Compound  Space group  System  Theory  Remark  Result  measured
La2AgAl  Pmm2  -  DFT-r2SCAN  -  permittivity at 633 nm (ε1) -6.1; permittivity at 633 nm (ε2) 22  -
C10H10N2O3  P-1  -  r2SCAN+rVV10 shifted to the HSE06 gap  -  onset of direct absorption at 1 per μm 3.21 eV; computed onset above band gap 0.16 eV; onset of direct absorption at 10 per μm 3.25 eV; direct absorption at 589 nm 0.00 per μm; efficiency of an ideal solar cell 0.5 μm thick by direct absorption 2.6 %  -
gallium monophosphide  P4_2/mnm  N_P, on 1 of 16 sublattice sites  DFT-HSE06  doubtful: it includes the strain energy of another functional's geometry  substitution energy 0.99 eV  -
TiCoNi2  Amm2  -  DFT-PBEsol  -  formation energy -0.42 eV/atom  -
Ta3Cr3C  Fd-3m  -  DFT-r2SCAN  -  colour CIELAB (L*) 82; colour CIELAB (a*) -1; colour CIELAB (b*) 2; colour CIELAB (C*) 2  -
ZrNiCu  I4mm  -  DFT-r2SCAN  -  bulk modulus 150 GPa  -
LaSnSbO6  P312  calculated at 600 K  DFT-r2SCAN  -  frequency below which heat is carried in 100 nm grains (50%) 77 cm-1; frequency below which heat is carried in 100 nm grains (90%) 279 cm-1  -
CsRhUSe3  Cmcm  -  r2SCAN+rVV10  -  states at the Fermi level per eV per atom of its element (Rh 4d) 0.64; states at the Fermi level per eV per atom of its element (U 6d) 0.074; states at the Fermi level per eV per atom of its element (U 5f) 0.96; states at the Fermi level per eV per atom of its element (Se 4p) 0.087  -
FeInReO6  P-42_1m  -  DFT-r2SCAN  -  lead of the best altermagnetic order over the best other -60.6 meV per magnetic atom  -
Ga3Al5N7As  P3m1  -  PET-MAD-S 1.6 (machine-learned potential)  -  elastic constant C11 289.7 GPa; elastic constant C12 99.79 GPa; elastic constant C13 40.52 GPa; elastic constant C33 131.5 GPa; elastic constant C44 -104.9 GPa  -
TaIrCuIn  F-43m  -  RPA@r2SCAN  -  formation energy -0.26 eV/atom  -
Pt2Cu  C2/c  -  OFR2  -  volume 14.0 Å³/atom  -
BaLaCuSe2S  Cmcm  -  r2SCAN+SOC  -  undoped conductivity over relaxation time (a, 900 K) 0.0021 ×10¹⁸ per Ω m s; undoped conductivity over relaxation time (b, 900 K) 0.0013 ×10¹⁸ per Ω m s; undoped conductivity over relaxation time (c, 900 K) 0.00079 ×10¹⁸ per Ω m s  -
FrFe2Cl7  P2/c  -  r2SCAN+U  -  density 3.46 g/cm³; energy above competing phases 20 meV/atom  -
CeZrSb  I4/mmm  -  DFT-r2SCAN  -  surface energy of the lowest termination of the easiest face 0.95 J/m²  -
Ca2CoRh2  Immm  -  r2SCAN+SOC  -  orbital moments (spins along a, Co) 0.094 μB  -
Rb2MnP2S6  P2_1/c  -  r2SCAN+rVV10 shifted to the HSE06 gap  -  refractive index at long wavelengths 2.08; electronic permittivity 4.34; refractive index at 589 nm 2.15; birefringence at long wavelengths 0.192; birefringence at 589 nm 0.218; Abbe number 22  -
NbNiCo4  F-43m  -  PET-OMat-S (machine-learned potential)  -  lowest optical phonon at the zone centre (negative if imaginary) 79.01 cm⁻¹  -
RuNOF3  Aea2  -  DFT-HSE06  -  computed band gap 3.27 eV  -
Cs3ThU2O9  P3m1  -  r2SCAN+U  -  distance to the next valence band of its spin 0.69 eV; distance to the valence top of the other spin 0.68 eV  -
Ti2TeS2  P2_1/m  -  DFT-r2SCAN  -  sunlight absorbed by an opaque piece 55 %; daylight through a 10 nm film 41 %; width of hyperbolic range 0.00 eV; mean interband ε2 from 800 to 2500 nm 29  -
V7Ru5  Cmmm  -  DFT-r2SCAN  -  resistivity times mean free path along worst axis 10.6 ×10⁻¹⁶ Ω m²; spin polarisation of current 6 %  -
rock-salt MgSe  Fm-3m  +4.5% biaxial strain in the (110) plane, other dimensions held  DFT-PBEsol  -  lowest optical phonon at the zone centre (negative if imaginary) 105.7 cm⁻¹; mean electronic relative permittivity 6.861; long-wavelength refractive index (mean over directions) 2.619  unstrained MgSe (rock salt, Fm-3m): refractive index = 2.44 (at 589 nm); unstrained MgSe (rock-salt, Fm-3m): electronic permittivity = 5.95
Pd3Au4In  Immm  -  DFT-r2SCAN  -  formation energy -0.27 eV/atom  -